DFT results

1. Ni3Ga2S2 [R-3m]: r²SCAN convex hull distance ΔE_hull 106 meV atom⁻¹, cohesive energy (E_coh) 4.07 eV per atom, density of states at the Fermi energy 0.48 per eV per atom, Sommerfeld parameter γ from the bare DOS at EF 7.84 mJ/(mol K²), density 6.37 g/cm^3
2. Ti6O [P-31m], +2% uniaxial strain along [0001], other dimensions held: PBEsol+DMFT γ 14.602 mJ/(mol K²)
3. In3CrZr3S8 [P21/m]: r²SCAN convex hull distance ΔE_hull 73 meV atom⁻¹, cohesive energy (E_coh) 4.65 eV per atom, density of states at the Fermi energy 0.45 per eV per atom, Sommerfeld parameter γ from the bare DOS at EF 16.1 mJ/(mol K²), density 4.30 g/cm^3
4. VReCoPt [P2/m]: PBEsol+DMFT γ 10.728 mJ/(mol K²)
5. Hf3Zr6Ti3Fe2Se4 [P31m], at 6 GPa: PBEsol+DMFT γ 37.96 mJ/(mol K²)
6. SrLa2Se4 [Fd-3m]: r2SCAN+rVV10 50 K vibrational entropy 51.8 J/(mol K), 100 K vibrational entropy 128.1 J/(mol K), 200 K vibrational entropy 233.8 J/(mol K), 298 K vibrational entropy 301.0 J/(mol K), 600 K vibrational entropy 420.7 J/(mol K), 1000 K vibrational entropy 509.6 J/(mol K)
7. Cu3Ni [Pm-3m], on the lattice of Cu3Al: PBEsol+DMFT γ 7.308 mJ/(mol K²)
8. SrMn2(P2O7)2 [P-1]: r2SCAN+U molar heat capacity at constant volume at 50 K 50 J/(mol K), molar heat capacity at constant volume at 100 K 136 J/(mol K), molar heat capacity at constant volume at 200 K 260 J/(mol K), molar heat capacity at constant volume at 298 K 338 J/(mol K), molar heat capacity at constant volume at 600 K 449 J/(mol K), molar heat capacity at constant volume at 1000 K 494 J/(mol K)
9. ZnIn2SiN4 [Pc]: PET-MAD, harmonic, on a structure that the potential relaxed and DFT didn't upper-to-lower edge frequency ratio of the lowest phonon band gap (machine-learning potential, 1 if no gap) 1.45, zero-point vibrational energy (ZPVE) from a machine-learning interatomic potential 76.4 meV atom⁻¹, vibrational entropy at 298 K from a machine-learning potential 144.0 J/(mol K)
10. Pd5AuIn4 [P4/mmm], +1% biaxial strain in the (100) plane: PBEsol+DMFT γ 8.20 mJ/(mol K²)
11. CaRhBi2 [P4/nmm]: r2SCAN+rVV10, harmonic, at constant volume harmonic heat capacity CV at 298 K (r2SCAN) 97.2 J/(mol K)
12. In4Co [Ibam]: PBEsol+DMFT γ 6.015 mJ/(mol K²)